Computed values

[r²SCAN+rVV10] BaMg2Sb2 (P-3m1): density = 4.44 g/cm³, energy above competing phases = -112 meV/atom, cohesive energy = 3.25 eV/atom; vs observed: density = 4.47 g/cm³ (Al2CaSi2 type, X-ray density)
[r²SCAN] YIrC2 (Amm2): nearest neighbours (C–C) = 1.36 Å, nearest neighbours (Ir–C) = 2.06 Å, nearest neighbours (Y–C) = 2.70 Å